Computed values

r2SCAN meta-GGA predicts that YZr5O12 in P1 has a shear modulus G of 83 GPa and a Young modulus of 218 GPa.
r2SCAN meta-GGA predicts that the (01-12) surface of K2SrCr2O8 in R-3m (ending in O over K) has a γ_surf of 0.4 J m-2.
r2SCAN meta-GGA gives the (100) facet of Ba3Zn5In2O11 in F-43m (a half-occupied layer of Zn termination above Ba) a change in distance of the outermost Zn atoms from the slab midplane on relaxation of -0.64 angstrom.
r2SCAN+rVV10 gives CdC10N2H8I2 in Cmmm a nitrogen 2p occupation number per atom of 3.5, an occupied N 2p band centre relative to the VBM of -4.76 eV, a hydrogen 1s occupation number per atom of 0.7, an occupied H 1s band centre relative to the VBM of -6.36 eV, a cadmium 4d occupation number per atom of 10 and an occupied Cd 4d band centre relative to the VBM of -7.50 eV.
r2SCAN+rVV10 predicts that LuO(NO3) in Aem2 has a ratio of bulk modulus to shear modulus of 1.52, a longitudinal wave speed c_L of 3.87 km s⁻¹, a sound velocity v_T (shear mode) of 2.29 km s⁻¹, a v_m of 2.54 km s⁻¹, a T_Debye of 334 K and a minimum lattice thermal conductivity κ_min of 0.92 W/(m·K).
r2SCAN meta-GGA gives RbVOF4 in P2_1/c a V_zz at the Rb nucleus of -1.84 ×10²¹ V/m², a rubidium electric field gradient (EFG) asymmetry parameter of 0.25, a magnitude of e²qQ/h at the Rb site of 5.94 MHz, a highest-frequency Rb NQR line of 3.00 MHz, a V_zz at the V nucleus of 1.37 ×10²¹ V/m² and a vanadium electric field gradient (EFG) asymmetry parameter of 0.94.
r2SCAN meta-GGA gives Cu3Au13 in Amm2 a D(E_F) of 0.27 per eV per atom.
r2SCAN+U gives BaCu2(TeO3)2Cl2 in P2_1 an E_hull of 0.0 meV/atom, a crystal density of 4.97 g/cm³ and a formation energy with SOC of -1.477 eV/atom.
r2SCAN + spin-orbit coupling gives V6Fe5Ru in Immm a MAE/V of 0.030 MJ/m³, a magnetic anisotropy energy (MAE) of 0.0026 meV per magnetic atom and a total spin magnetisation (μ₀M_spin) of 0.37 T.
SCAN gives Sc2TeS in P6_3/mmc a formation enthalpy of -1.7 eV/atom.
r2SCAN+rVV10 predicts that C14H32Gd2O28 in P-1 has a V_zz at the Gd nucleus of -8.44 ×10²¹ V/m², a gadolinium electric field gradient (EFG) asymmetry parameter of 0.39, a magnitude of e²qQ/h at the Gd site of 259 MHz and a highest-frequency Gd NQR line of 133 MHz.
r2SCAN meta-GGA predicts that KCu2TaS4 in Ama2 has a V_zz at the K nucleus of -0.59 ×10²¹ V/m², a potassium electric field gradient (EFG) asymmetry parameter of 0.06, a magnitude of e²qQ/h at the K site of 0.863 MHz, a highest-frequency K NQR line of 0.432 MHz, a V_zz at the Ta nucleus of -10.9 ×10²¹ V/m² and a tantalum electric field gradient (EFG) asymmetry parameter of 0.15.
HSE06 + spin-orbit coupling gives the interface of ZnSTe (Te fraction 0.375) with HgZnSe (Hg fraction 0.125), pseudomorphic on GaAs(001) a CBO (Hg0.125Zn0.875Se − ZnS0.625Te0.375) of -0.476 eV, a VBO (ZnS0.625Te0.375 − Hg0.125Zn0.875Se) of 0.294 eV, a calculated band gap E_g of ZnS0.625Te0.375 of 2.030 eV and a calculated band gap E_g of Hg0.125Zn0.875Se of 1.847 eV.
r2SCAN meta-GGA predicts that TlCrTeO6 in P-31c (remark: with most of the surface rearranged) has an average surface energy of the equilibrium crystal shape of 0.73 J m-2, an equilibrium crystal shape (ECS) flatness of 1.94, an elongation of the equilibrium crystal shape of 1, a particle sphericity from the Wulff construction of 0.89 and a formation energy E_f of 5 nm NPs of -1.345 eV/atom.
r2SCAN meta-GGA predicts that La2Pd5Al3 in Ibam has an intraband plasma frequency of 3.08 eV, a r.m.s. Fermi speed of 3.68 ×10⁵ m/s, an interconnect figure of merit ρλ of 20.8 ×10⁻¹⁶ Ω m², a minimum unscreened plasma frequency of 2.74 eV, a maximum plasma frequency of 3.39 eV and a ρλ product along the best axis of 19.1 ×10⁻¹⁶ Ω m².
r2SCAN meta-GGA predicts that interstitial Fe in PtSi64 in R-3m has a Fe–host binding energy for a single guest atom of -1.23 eV, a volume change on inserting one Fe atom of -0.4 Å3 and a Fe-induced change in net cell magnetic moment (one atom added) of 2 μB.